First-principles data

We ran r²SCAN on VPd2Ag [Fmmm, no. 69] and found that its cell volume V is 243.5 Å³ and its number of formula units Z is 4. When AsCu3 [Pm-3m, no. 221] is calculated with rev-vdW-DF2, the cell volume V (4 atoms) is 52.10 Å³. We ran HSE12s on CaAuZn2Sn [I4mm] and found that its cell volume V is 219.9 Å³, its number of atoms in the cell is 10 and its volume per atom is 21.99 Å³. We ran optPBE-vdW on SnZn4S3Se2 [Imm2, no. 44] and found that its cell volume V is 483.3 Å³ and its number of atoms in the cell is 20. We ran r²SCAN on β-tin monotelluride and found that its cell volume V is 257.0 Å³ and its number of formula units Z is 4. We ran r²SCAN+rVV10 on dirubidium pentasulfide [P212121, no. 19] and found that its cell volume V is 777.6 Å³ and its number of formula units Z is 4. When black orthorhombic caesium lead iodide is calculated with r²SCAN+rVV10, the cell volume V (Z = 4) is 934.2 Å³. When K28H26O [Cm, no. 8] is calculated with r²SCAN+rVV10, the cell volume V is 2493 Å³, the number of atoms in the cell is 110 and the volume per atom is 22.66 Å³. When WNb2Si2 [P4/mbm, no. 127] is calculated with AM05, the cell volume V is 150.4 Å³ and the number of atoms in the cell is 10. We ran r²SCAN on Sc4Se4S [P-1, no. 2] and found that its cell volume V is 389.3 Å³ and its number of formula units Z is 2. We ran optB88-vdW on SrPbCu2O2Te2 [P3m1, no. 156] and found that its cell volume V (Z = 1) is 181.6 Å³ and its volume per atom is 22.69 Å³. When NaCl-type barium monotelluride is calculated with optPBE-vdW, the cell volume V is 354.0 Å³, the number of atoms in the cell is 8 and the volume per atom is 44.25 Å³. When La3Rh2PtSn3 [P-62m, no. 189] is calculated with GGA-PBEsol, the cell volume V is 202.7 Å³, the number of formula units Z is 1 and the volume per atom is 22.52 Å³. We ran EAM (force field) on TaAu2Cu [P4mm, no. 99] and found that its cell volume V is 63.32 Å³ and its number of atoms in the cell is 4. When rhombohedral yttrium oxide chloride is calculated with optB86b-vdW, the cell volume V (hexagonal axes) is 343.1 Å³ and the number of atoms in the cell is 18. We ran HSEsol on PdTeCl [Pnma, no. 62] and found that its cell volume V (Z = 8) is 575.5 Å³. When AgCrSeTe [Cm, no. 8] is calculated with PET-OMat-S (machine-learned potential), the cell volume V is 190.5 Å³, the number of atoms in the cell is 8 and the volume per atom is 23.81 Å³. We ran HSE on Cs2MoOBr5 [I4mm, no. 107] and found that its cell volume V is 653.1 Å³ and its number of atoms in the cell is 18. When AgCu5 [P4/mmm, no. 123] is calculated with GGA-PBEsol, the cell volume V is 73.53 Å³ and the number of formula units Z is 1. We ran rVV10 on Li2CdZnAs2 [R3m, no. 160] and found that its cell volume V (hexagonal axes, 18 atoms) is 358.3 Å³. We ran r²SCAN on PbZr7O16 [P1] and found that its cell volume V (24 atoms) is 277.9 Å³ and its volume per atom is 11.58 Å³. We ran PET-OMat-S (machine-learned potential) on Ga5AlP3As3 [Pmm2] and found that its cell volume V (12 atoms) is 267.0 Å³. We ran r²SCAN on copper(II) telluride [F-43m, no. 216] and found that its cell volume V (8 atoms) is 199.2 Å³ and its volume per atom is 24.90 Å³. When PbSnCTe [R3m, no. 160] is calculated with DFT-LDA, the cell volume V (hexagonal axes, 12 atoms) is 282.1 Å³.